DFT results

According to r2SCAN+rVV10, Cs2PbHgF6 [Fm-3m] has a formation energy of -2.49 eV/atom.